First-principles data

1. CoMnCr4S8 (F-43m): r2SCAN number of 3d electrons per cobalt atom in filled states 7.4, normalized first moment of the occupied Co 3d projected density of states about the VBM -2.39 eV, number of 3d electrons per manganese atom in filled states 5.3, normalized first moment of the occupied Mn 3d projected density of states about the VBM -3.00 eV, number of 3d electrons per chromium atom in filled states 4.7, normalized first moment of the occupied Cr 3d projected density of states about the VBM -2.23 eV
2. monoclinic W2MoAl4Ge2 (C2): r2SCAN number of 5d electrons per tungsten atom in filled states 5.2, centroid of the occupied W 5d PDOS (EF = 0) -2.42 eV, number of 4d electrons per molybdenum atom in filled states 5.6, centroid of the occupied Mo 4d PDOS (EF = 0) -2.17 eV, number of 3p electrons per aluminum atom in filled states 2.1, centroid of the occupied Al 3p PDOS (EF = 0) -3.89 eV
3. monoclinic Y2Zr4Ga3N3 (C2/c): r2SCAN number of 4p electrons per gallium atom in filled states 2.3, centroid of the occupied Ga 4p PDOS (EF = 0) -2.60 eV, number of 2p electrons per nitrogen atom in filled states 4.0, centroid of the occupied N 2p PDOS (EF = 0) -4.89 eV
4. triclinic Sm2Mn3Sb4S12 (P-1): r2SCAN number of 5d electrons per samarium atom in filled states 1.8, number of 3d electrons per manganese atom in filled states 5.3, normalized first moment of the occupied Mn 3d projected density of states about the VBM -2.85 eV, number of 5s electrons per antimony atom in filled states 1.9, normalized first moment of the occupied Sb 5s projected density of states about the VBM -8.47 eV, number of 5p electrons per antimony atom in filled states 2.3
5. LaAu4Al4 (P42/nmc): r2SCAN number of 3p electrons per aluminum atom in filled states 2.4, centroid of the occupied Al 3p PDOS (EF = 0) -3.68 eV
6. monoclinic BiTeSe4 (P2/m): r²SCAN+rVV10 number of 4p electrons per selenium atom in filled states 4.4, centroid of the occupied Se 4p PDOS (EF = 0) -2.34 eV
7. monoclinic Bi3O4Cl (C2/c): r2SCAN number of 6s electrons per bismuth atom in filled states 1.7, normalized first moment of the occupied Bi 6s projected density of states about the VBM -8.10 eV, number of 6p electrons per bismuth atom in filled states 1.4, normalized first moment of the occupied Bi 6p projected density of states about the VBM -3.34 eV, number of 2p electrons per oxygen atom in filled states 5.0, normalized first moment of the occupied O 2p projected density of states about the VBM -2.39 eV
8. monoclinic Ba8GaN2 (C2/m): r²SCAN+rVV10 number of 2p electrons per nitrogen atom in filled states 4.7, centroid of the occupied N 2p PDOS (EF = 0) -2.02 eV
9. hexagonal Ta2RhAl3 (P63/mmc): r2SCAN number of 5d electrons per tantalum atom in filled states 4.0, centroid of the occupied Ta 5d PDOS (EF = 0) -1.85 eV, number of 4d electrons per rhodium atom in filled states 8.4, centroid of the occupied Rh 4d PDOS (EF = 0) -3.13 eV, number of 3p electrons per aluminum atom in filled states 2.3, centroid of the occupied Al 3p PDOS (EF = 0) -3.73 eV
10. orthorhombic europium manganite (EuMnO3) (Pnma): r²SCAN+U number of 5d electrons per europium atom in filled states 1.0, centroid of the occupied Eu 5d PDOS (EF = 0) -4.27 eV, number of 4f electrons per europium atom in filled states 6.4, centroid of the occupied Eu 4f PDOS (EF = 0) -0.96 eV, number of 3d electrons per manganese atom in filled states 4.9, centroid of the occupied Mn 3d PDOS (EF = 0) -4.54 eV
11. monoclinic OsPS (P21/c): r2SCAN number of 5d electrons per osmium atom in filled states 7.0, normalized first moment of the occupied Os 5d projected density of states about the VBM -2.81 eV, number of 3p electrons per phosphorus atom in filled states 3.4, normalized first moment of the occupied P 3p projected density of states about the VBM -3.84 eV, number of 3p electrons per sulfur atom in filled states 4.2, normalized first moment of the occupied S 3p projected density of states about the VBM -5.17 eV
12. Ba2PdAl (R3m): r²SCAN+rVV10 number of 5p electrons per barium atom in filled states 6.0, centroid of the occupied Ba 5p PDOS (EF = 0) -14.25 eV, number of 4d electrons per palladium atom in filled states 9.5, centroid of the occupied Pd 4d PDOS (EF = 0) -3.23 eV, number of 3p electrons per aluminum atom in filled states 2.6, centroid of the occupied Al 3p PDOS (EF = 0) -1.87 eV
13. monoclinic Ca6Se5S (C2/m): r²SCAN+rVV10 number of 4p electrons per selenium atom in filled states 5.4, normalized first moment of the occupied Se 4p projected density of states about the VBM -1.51 eV, number of 3p electrons per sulfur atom in filled states 5.4, normalized first moment of the occupied S 3p projected density of states about the VBM -1.77 eV
14. orthorhombic Cs2MgH4 (Pnma): r2SCAN number of 5p electrons per cesium atom in filled states 6.0, normalized first moment of the occupied Cs 5p projected density of states about the VBM -7.39 eV, number of 1s electrons per hydrogen atom in filled states 1.6, normalized first moment of the occupied H 1s projected density of states about the VBM -0.58 eV
15. orthorhombic V3C (Pnma): r2SCAN number of 3d electrons per vanadium atom in filled states 3.9, centroid of the occupied V 3d PDOS (EF = 0) -1.94 eV, number of 2p electrons per carbon atom in filled states 3.5, centroid of the occupied C 2p PDOS (EF = 0) -4.39 eV
16. Pd6PtSn12 (R-3): r2SCAN number of 4d electrons per palladium atom in filled states 9.3, centroid of the occupied Pd 4d PDOS (EF = 0) -3.69 eV, number of 5d electrons per platinum atom in filled states 9.0, centroid of the occupied Pt 5d PDOS (EF = 0) -3.79 eV, number of 5s electrons per tin atom in filled states 1.5, centroid of the occupied Sn 5s PDOS (EF = 0) -7.29 eV
17. C11H15N3O5 (P21): r²SCAN+rVV10 number of 2p electrons per nitrogen atom in filled states 3.1, normalized first moment of the occupied N 2p projected density of states about the VBM -3.79 eV
18. trigonal Na5Al(PO4)2F2 (P-3): r2SCAN number of 3p electrons per aluminum atom in filled states 0.7, normalized first moment of the occupied Al 3p projected density of states about the VBM -5.48 eV, number of 3p electrons per phosphorus atom in filled states 1.1, normalized first moment of the occupied P 3p projected density of states about the VBM -4.75 eV, number of 2p electrons per oxygen atom in filled states 5.1, normalized first moment of the occupied O 2p projected density of states about the VBM -2.45 eV
19. tetragonal Y3W2N6 (I4/mmm): r2SCAN number of 4d electrons per yttrium atom in filled states 1.5, centroid of the occupied Y 4d PDOS (EF = 0) -4.18 eV, number of 5d electrons per tungsten atom in filled states 3.8, centroid of the occupied W 5d PDOS (EF = 0) -5.14 eV, number of 2p electrons per nitrogen atom in filled states 4.1, centroid of the occupied N 2p PDOS (EF = 0) -4.62 eV
20. monoclinic K2Tl2OsO6 (C2/m): r2SCAN number of 5d electrons per osmium atom in filled states 4.7, normalized first moment of the occupied Os 5d projected density of states about the VBM -5.99 eV, number of 2p electrons per oxygen atom in filled states 4.8, normalized first moment of the occupied O 2p projected density of states about the VBM -2.85 eV
21. K3CeU3Se8 (R-3m): r²SCAN+rVV10 number of 5f electrons per uranium atom in filled states 3.0, centroid of the occupied U 5f PDOS (EF = 0) -0.71 eV, number of 4p electrons per selenium atom in filled states 4.6, centroid of the occupied Se 4p PDOS (EF = 0) -3.12 eV
22. Zr3Ti2Ge3 (P63/mcm): r2SCAN number of 4p electrons per germanium atom in filled states 3.1, centroid of the occupied Ge 4p PDOS (EF = 0) -2.98 eV
23. orthorhombic Ba3Ag9In2 (Immm): r2SCAN number of 5p electrons per indium atom in filled states 2.6, centroid of the occupied In 5p PDOS (EF = 0) -2.49 eV
24. monoclinic Zn2Sn3O8 (C2/m): r2SCAN number of 2p electrons per oxygen atom in filled states 5.1, normalized first moment of the occupied O 2p projected density of states about the VBM -2.49 eV
25. Y2Co2AlSn3 (Cm): r2SCAN number of 5s electrons per tin atom in filled states 1.3, centroid of the occupied Sn 5s PDOS (EF = 0) -8.07 eV, number of 5p electrons per tin atom in filled states 2.8, centroid of the occupied Sn 5p PDOS (EF = 0) -3.45 eV
26. orthorhombic Zr2TiIr2 (Immm): r2SCAN number of 4d electrons per zirconium atom in filled states 3.0, centroid of the occupied Zr 4d PDOS (EF = 0) -2.33 eV, number of 3d electrons per titanium atom in filled states 2.9, centroid of the occupied Ti 3d PDOS (EF = 0) -2.17 eV, number of 5d electrons per iridium atom in filled states 7.9, centroid of the occupied Ir 5d PDOS (EF = 0) -3.44 eV
27. tetragonal Y2NiGa8 (P4/mmm): r2SCAN number of 4p electrons per gallium atom in filled states 2.0, centroid of the occupied Ga 4p PDOS (EF = 0) -3.59 eV
28. orthorhombic Ni5RhIn3Sn3 (Pmm2): r2SCAN number of 3d electrons per nickel atom in filled states 8.9, centroid of the occupied Ni 3d PDOS (EF = 0) -1.98 eV, number of 4d electrons per rhodium atom in filled states 8.5, centroid of the occupied Rh 4d PDOS (EF = 0) -2.91 eV, number of 5s electrons per indium atom in filled states 1.2, centroid of the occupied In 5s PDOS (EF = 0) -6.15 eV
29. NbAl (P21/m): r2SCAN number of 4d electrons per niobium atom in filled states 4.4, centroid of the occupied Nb 4d PDOS (EF = 0) -2.00 eV, number of 3p electrons per aluminum atom in filled states 2.1, centroid of the occupied Al 3p PDOS (EF = 0) -3.26 eV
30. cubic Rb2CaPuO6 (Fm-3m): r2SCAN number of 4p electrons per rubidium atom in filled states 5.9, normalized first moment of the occupied Rb 4p projected density of states about the VBM -8.60 eV, number of 6d electrons per plutonium atom in filled states 1.7, normalized first moment of the occupied Pu 6d projected density of states about the VBM -2.92 eV, number of 5f electrons per plutonium atom in filled states 4.7, normalized first moment of the occupied Pu 5f projected density of states about the VBM -2.19 eV
31. CmAlH6 (R-3m): r2SCAN Cm 6d electron count per atom (filled states) 2.0, center of gravity of occupied Cm 6d states relative to the valence band edge Ev -3.18 eV, Cm 5f electron count per atom (filled states) 7.2, center of gravity of occupied Cm 5f states relative to the valence band edge Ev -2.14 eV, number of 3p electrons per aluminum atom in filled states 1.7, normalized first moment of the occupied Al 3p projected density of states about the VBM -3.68 eV
32. hexagonal LaPd6Si4 (P-6m2): r2SCAN number of 3p electrons per silicon atom in filled states 2.8, centroid of the occupied Si 3p PDOS (EF = 0) -4.22 eV